Calculated properties

| Compound | Symmetry | Functional | Remark | Result |
|---|---|---|---|---|
| SnTiSe2Te2 | P3m1 | PBEsol+DMFT | - | Sommerfeld parameter γ 4.350 mJ/(mol K²) |
| amorphous Hf62Ti38 oxide | - | r2SCAN+rVV10 | a learned potential made the glass | vibrational entropy (300 K) 2.29 k_B per atom; zero-point energy 70.7 meV per atom |
| SrPdPt2Ga4 | R-3m | r2SCAN meta-GGA | - | energy above the hull (EAH) 105 meV per atom; atomisation energy per atom 4.27 eV per atom; DOS(E_F) 0.28 per eV per atom; bare electronic specific heat coefficient γ 5.36 mJ/(mol K²); density ρ 9.63 g/cm^3; SOC-corrected formation energy -0.679 eV per atom |
| ordered W0.25Mo0.75Se0.5S1.5 | P-6m2 | r2SCAN+rVV10 | - | phonon entropy S_ph(50 K) 4.2 J/(mol K); phonon entropy S_ph(100 K) 16.5 J/(mol K); phonon entropy S_ph(200 K) 45.3 J/(mol K); phonon entropy S_ph(298 K) 69.3 J/(mol K); phonon entropy S_ph(600 K) 117.3 J/(mol K); phonon entropy S_ph(1000 K) 154.5 J/(mol K) |